Task: estimate the rev-vdW-DF2 result for rhombohedral copper peroxide in R-3m, rhombohedral.
Answer: cell volume V (hexagonal axes) 89.53 Å³ and number of atoms in the cell 9

Task: estimate the DFT-r2SCAN result for Pb2HfTiO6 in P4mm.
Answer: cell volume V 135.6 Å³ and number of formula units Z 1

Task: estimate the DFT-PBEsol result for tetragonal SrThCu2Ge2N2 in P4mm, tetragonal.
Answer: cell volume V (Z = 1) 126.9 Å³

Task: estimate the DFT-HSE06 result for trigonal Sr3ZnBi2O9 in P-3m1, trigonal.
Answer: cell volume V 209.1 Å³ and number of formula units Z 1